Simulation summary

InIrY<sub>3</sub> [Fmmm] by r²SCAN => E_above_hull 67 meV/atom, cohesive energy (E<sub>coh</sub>) 5.04 eV atom⁻¹, DOS at E<sub>F</sub> 0.68 per eV per atom, γ<sub>band</sub> 8.05 mJ/(mol K²), density 7.41 g cm⁻³, SOC-corrected formation energy -0.656 eV atom⁻¹
LaSnF7 [P21/c] by r²SCAN => heat capacity at constant volume (50 K) 48.6 J/(mol K), heat capacity at constant volume (100 K) 108.0 J/(mol K), heat capacity at constant volume (200 K) 166.5 J/(mol K), heat capacity at constant volume (298 K) 191.7 J/(mol K), heat capacity at constant volume (600 K) 215.1 J/(mol K), heat capacity at constant volume (1000 K) 220.5 J/(mol K)
amorphous Sn38In32Si30 oxide by r2SCAN+rVV10 (remark: a learned potential made the glass) => phonon entropy S<sub>ph</sub> (T = 300 K) 2.27 k_B per atom, zero-point energy (ZPE) 77.3 meV/atom
Sn<sub>3</sub>CuHf<sub>5</sub> [P6<sub>3</sub>/mcm] by r2SCAN, harmonic => upper edge divided by lower edge of the lowest-frequency gap in the r2SCAN phonon spectrum (set to 1 without a gap) 1, zero-point energy (r2SCAN) 22.6 meV/atom, r2SCAN vibrational entropy at 298 K 370.8 J/(mol K)
GaRhTiMg [F-43m] by r²SCAN => phonon entropy at 50 K 8.0 J/(mol K), phonon entropy at 100 K 32.8 J/(mol K), phonon entropy at 200 K 80.4 J/(mol K), phonon entropy at 298 K 115.2 J/(mol K), phonon entropy at 600 K 181.6 J/(mol K), phonon entropy at 1000 K 231.6 J/(mol K)
CoNiO<sub>2</sub> [R-3m] by PBEsol+DMFT => Sommerfeld parameter γ 13.180 mJ/(mol K²)
Ir<sub>2</sub>Ni [Immm] by r²SCAN => heat capacity at constant volume (50 K) 18.6 J/(mol K), heat capacity at constant volume (100 K) 48.0 J/(mol K), heat capacity at constant volume (200 K) 66.3 J/(mol K), heat capacity at constant volume (298 K) 70.8 J/(mol K), heat capacity at constant volume (600 K) 73.8 J/(mol K), heat capacity at constant volume (1000 K) 74.4 J/(mol K)
Ho(SeO3)F [P21/c] by r²SCAN => phonon entropy at 50 K 10.8 J/(mol K), phonon entropy at 100 K 37.8 J/(mol K), phonon entropy at 200 K 91.2 J/(mol K), phonon entropy at 298 K 134.4 J/(mol K), phonon entropy at 600 K 225.0 J/(mol K), phonon entropy at 1000 K 298.2 J/(mol K)
Nb2Mn [I4/mmm] by PBEsol+DMFT => Sommerfeld parameter γ 4.692 mJ/(mol K²)
GaIrFeTa [F-43m] by r²SCAN => E_above_hull 20 meV/atom, cohesive energy (E<sub>coh</sub>) 6.09 eV atom⁻¹, DOS at E<sub>F</sub> 0.29 per eV per atom, γ<sub>band</sub> 2.72 mJ/(mol K²), density 14.45 g cm⁻³, SOC-corrected formation energy -0.442 eV atom⁻¹
CSi4 [C2/m] by r²SCAN => lowest optical phonon frequency at Γ (imaginary shown as negative) 120.6 1/cm, linear CTE α<sub>avg</sub> (300 K) 2.394 ppm/°C, mode-averaged Grüneisen parameter at T = 300 K 0.454, C<sub>p</sub> at 300 K 90.25 J/(mol K), entropy at 298.15 K 77.70 J/(mol K)
Cu7Ag [P4/mmm] by r²SCAN => phonon entropy at 50 K 24.0 J/(mol K), phonon entropy at 100 K 88.8 J/(mol K), phonon entropy at 200 K 197.6 J/(mol K), phonon entropy at 298 K 271.2 J/(mol K), phonon entropy at 600 K 406.4 J/(mol K), phonon entropy at 1000 K 508.0 J/(mol K)
GaAlPAs [R3m] by PBEsol => lowest optical phonon frequency at Γ (imaginary shown as negative) 71.57 1/cm, linear CTE α<sub>avg</sub> (300 K) 4.767 ppm/°C, linear thermal expansivity normal to the c-axis at 300 K 4.932 ppm/°C, linear thermal expansion coefficient parallel to the c axis at 300 K 4.436 ppm/°C, mode-averaged Grüneisen parameter at T = 300 K 0.652, C<sub>p</sub> at 300 K 88.12 J/(mol K)
Ir<sub>3</sub>WSi<sub>4</sub> [P2<sub>1</sub>/m] by PET-MAD, harmonic, on a structure that the potential relaxed and DFT didn't => MLIP ratio of the top to the bottom of the first phonon gap (1 if gapless) 1.24, ZPE (MLIP) 42.5 meV/atom, harmonic lattice entropy at 298 K from ML force field phonons 225.6 J/(mol K)
Pt<sub>2</sub>Pd<sub>9</sub>Rh [P4/mmm] by r²SCAN => E_above_hull 27 meV/atom, cohesive energy (E<sub>coh</sub>) 4.47 eV atom⁻¹, DOS at E<sub>F</sub> 1.40 per eV per atom, γ<sub>band</sub> 39.7 mJ/(mol K²), density 13.45 g cm⁻³, SOC-corrected formation energy 0.005 eV atom⁻¹
Co<sub>2</sub>MnLa [Pmmn] by r²SCAN => E_above_hull 194 meV/atom, cohesive energy (E<sub>coh</sub>) 4.09 eV atom⁻¹, DOS at E<sub>F</sub> 0.78 per eV per atom, γ<sub>band</sub> 7.36 mJ/(mol K²), density 6.70 g cm⁻³
rhombohedral barium metatitanate (BaTiO3), P = 4 GPa by PET-OMAD-S (machine-learned potential) => lowest optical phonon frequency at Γ (imaginary shown as negative) 160.2 1/cm, linear CTE α<sub>avg</sub> (300 K) 3.942 ppm/°C, linear thermal expansivity normal to the c-axis at 300 K 6.299 ppm/°C, linear thermal expansion coefficient parallel to the c axis at 300 K -0.771 ppm/°C, mode-averaged Grüneisen parameter at T = 300 K 0.598, C<sub>p</sub> at 300 K 101.35 J/(mol K); vs experiment: BaTiO3 (P4mm) at ambient pressure: linear thermal expansion coefficient 10.2 10⁻⁶/K (ceramic, 296 K), linear thermal expansion coefficient 15.7 10⁻⁶/K (single crystal, in the basal plane, 277 to 293 K), linear thermal expansion coefficient 6.2 10⁻⁶/K (single crystal, along c, 277 to 293 K), heat capacity 97.69 J/(mol K) (298 K); BaTiO3 (tetragonal perovskite, P4mm) at ambient pressure: Grüneisen parameter 1 (293 K)
ordered Y<sub>2</sub>NiAl<sub>0.75</sub>Ga<sub>0.25</sub> [I4/mmm] by PBEsol+DMFT => Sommerfeld parameter γ 6.620 mJ/(mol K²)
GeVO4 [I41md] by r2SCAN+U => heat capacity at constant volume (50 K) 6.0 J/(mol K), heat capacity at constant volume (100 K) 29.4 J/(mol K), heat capacity at constant volume (200 K) 76.8 J/(mol K), heat capacity at constant volume (298 K) 105.0 J/(mol K), heat capacity at constant volume (600 K) 135.6 J/(mol K), heat capacity at constant volume (1000 K) 144.0 J/(mol K)
SnPtSm [Pnma] by r²SCAN (remark: 4f levels left out) => E_above_hull 9 meV/atom, DOS at E<sub>F</sub> 0.48 per eV per atom, γ<sub>band</sub> 3.39 mJ/(mol K²), density 11.37 g cm⁻³, SOC-corrected formation energy -1.146 eV atom⁻¹
ordered Ni<sub>3</sub>Zn<sub>0.5</sub>Cd<sub>0.5</sub> [P-6m2] by PBEsol+DMFT => Sommerfeld parameter γ 44.76 mJ/(mol K²)
Ni<sub>5</sub>Co<sub>3</sub>Ti [Imm2] by PBEsol+DMFT => Sommerfeld parameter γ 111.15 mJ/(mol K²)
PtNb<sub>6</sub>Ta [Amm2] by r²SCAN => E_above_hull 27 meV/atom, cohesive energy (E<sub>coh</sub>) 6.76 eV atom⁻¹, DOS at E<sub>F</sub> 0.58 per eV per atom, γ<sub>band</sub> 10.88 mJ/(mol K²), density 11.1 g cm⁻³, SOC-corrected formation energy -0.231 eV atom⁻¹
AlPt<sub>6</sub>Sc [P4/mmm] by r²SCAN => E_above_hull 3 meV/atom, cohesive energy (E<sub>coh</sub>) 6.14 eV atom⁻¹, DOS at E<sub>F</sub> 0.65 per eV per atom, γ<sub>band</sub> 12.16 mJ/(mol K²), density 16.93 g cm⁻³, SOC-corrected formation energy -0.894 eV atom⁻¹
RuY<sub>2</sub>F<sub>2</sub> (101) [I4/mmm], thickness t = 13.5 Å by PBEsol+DMFT => Sommerfeld parameter γ 5.260 mJ/(mol K²)
Al<sub>3</sub>Os<sub>2</sub> [I4/mmm] by r²SCAN => E_above_hull 12 meV/atom, cohesive energy (E<sub>coh</sub>) 5.96 eV atom⁻¹, DOS at E<sub>F</sub> 0.29 per eV per atom, γ<sub>band</sub> 3.45 mJ/(mol K²), density 11.21 g cm⁻³, SOC-corrected formation energy -0.536 eV atom⁻¹
Y<sub>2</sub>BC<sub>2</sub> [I4/mmm] by r²SCAN => E_above_hull 1 meV/atom, cohesive energy (E<sub>coh</sub>) 6.52 eV atom⁻¹, DOS at E<sub>F</sub> 0.47 per eV per atom, γ<sub>band</sub> 5.50 mJ/(mol K²), density 4.88 g cm⁻³
ZnPdY<sub>2</sub> [P4/mmm] by PBEsol+DMFT => Sommerfeld parameter γ 5.180 mJ/(mol K²)
alpha-ruthenium tetraphosphide (RuP4) by PET-OMAD-S (machine-learned potential) => lowest optical phonon frequency at Γ (imaginary shown as negative) 178.3 1/cm, linear CTE α<sub>avg</sub> (300 K) 5.830 ppm/°C, mode-averaged Grüneisen parameter at T = 300 K 1.171, C<sub>p</sub> at 300 K 102.50 J/(mol K), entropy at 298.15 K 96.15 J/(mol K)
Rh<sub>7</sub>Dy<sub>4</sub>Ge<sub>6</sub> [Im-3m] by r²SCAN => E_above_hull 0.0 meV/atom, DOS at E<sub>F</sub> 0.52 per eV per atom, γ<sub>band</sub> 20.7 mJ/(mol K²), density 10.34 g cm⁻³
Fe3Sn2 [R-3m], +3% uniaxial strain along [0001] by PBEsol+DMFT => Sommerfeld parameter γ 131.15 mJ/(mol K²)
Zn<sub>3</sub>Mg<sub>6</sub>Ba<sub>2</sub> [P-62m] by r²SCAN => E_above_hull 84 meV/atom, cohesive energy (E<sub>coh</sub>) 1.76 eV atom⁻¹, DOS at E<sub>F</sub> 0.94 per eV per atom, γ<sub>band</sub> 24.4 mJ/(mol K²), density 3.37 g cm⁻³